First-principles data

When Hf$_{8}$Pd$_{3}$Ag in P4/mmm is calculated with r2SCAN, the conventional cell volume (12 atoms) is 235.0 Å³.
When Ti5CrSb2 in P-4m2 is calculated with r2SCAN, the conventional cell volume is 138.6 Å³ and the number of atoms in the cell is 8.
When MgZn(SO4)2 in P21/c is calculated with r2SCAN, the conventional cell volume is 274.1 Å³ and the number of atoms in the cell is 24.
We ran r2SCAN+rVV10 on Na3TlBr4 in R-3m and found that its conventional cell volume (hexagonal axes) is 671.3 Å³ and its number of formula units Z is 3.
We ran SevenNet-0 (machine-learned potential) on LaBiAl$_{2}$O$_{6}$ in P$\bar{3}$m1 and found that its conventional cell volume (Z = 1) is 134.5 Å³ and its volume per atom is 13.45 Å³.
When BaB$_{2}$GeO$_{6}$ in R$\bar{3}$ is calculated with r2SCAN, the conventional cell volume (hexagonal axes) is 352.4 Å³ and the number of atoms in the cell is 30.
When Zr4Co2C in Fd-3m is calculated with r2SCAN, the conventional cell volume is 1850 Å³ and the number of formula units Z is 16.
We ran r2SCAN on LiBSe$_{2}$ in R3m and found that its conventional cell volume (hexagonal axes) is 218.5 Å³ and its number of formula units Z is 3.